With PBEsol+DMFT, we obtain for Co4AlIn2Ge (space group Pmmm) (+3% biaxial strain parallel to (001)) an electronic heat capacity coefficient of 38.824 mJ/(mol K²).
With PBEsol+DMFT, we obtain for the (110) face of alpha-dicobalt silicide (Co2Si) (4.4 Å slab) an electronic heat capacity coefficient of 32.07 mJ/(mol K²).
Calculations on Mo3S4Se2 (space group P3m1) with PBEsol+DMFT yield an electronic heat capacity coefficient of 8.217 mJ/(mol K²).
With PBEsol+DMFT, we obtain for Co2TaSi2 (space group I4/mmm) (-1.2% biaxial strain in the (100) plane) an electronic heat capacity coefficient of 5.930 mJ/(mol K²).
With PBEsol+DMFT, we obtain for rhodium aluminide (RhAl) (space group P4/mmm) an electronic heat capacity coefficient of 1.182 mJ/(mol K²).
Calculations on Zr3Co2Ag (space group P4/mmm) with PBEsol+DMFT yield an electronic heat capacity coefficient of 22.086 mJ/(mol K²).
Calculations on Ta4Mn (space group I4/m) with PBEsol+DMFT yield an electronic heat capacity coefficient of 10.520 mJ/(mol K²).
With PBEsol+DMFT, we obtain for Cr4GeC2As (space group P-6m2) an electronic heat capacity coefficient of 28.024 mJ/(mol K²).